DFT results

Within DFT-r2SCAN, Be<sub>2</sub>GeSiAs<sub>4</sub> (I-4, tetragonal) is found to have a highest polar LO phonon frequency of 552 cm⁻¹.

Within DFT-r2SCAN, Au<sub>3</sub>AsS<sub>3</sub> (R3c, rhombohedral) is found to have a highest polar LO phonon frequency of 371 cm⁻¹.

Within DFT-r2SCAN, Ca<sub>4</sub>LiB<sub>3</sub>N<sub>6</sub> (Im-3m, cubic) is found to have a highest polar LO phonon frequency of 1795 cm⁻¹.

Within r2SCAN+U and HSE06, CoRb<sub>2</sub>F<sub>6</sub> (Fm-3m, cubic) is found to have a highest polar LO phonon frequency of 672 cm⁻¹.

cubic thulium oxide was studied in DFT-r2SCAN, where its highest polar LO phonon frequency equals 622 cm⁻¹.

ZnHgTe<sub>2</sub> (Pmc2<sub>1</sub>, orthorhombic) was studied in r2SCAN and r2SCAN+rVV10, where its highest polar LO phonon frequency equals 192 cm⁻¹.

PbNa<sub>2</sub>P<sub>2</sub>O<sub>7</sub> (P-1, triclinic) was studied in DFT-r2SCAN, where its highest polar LO phonon frequency equals 1204 cm⁻¹.

Within r2SCAN+U and PBEsol+U, monoclinic lutetium nickelate is found to have a highest polar LO phonon frequency of 620 cm⁻¹.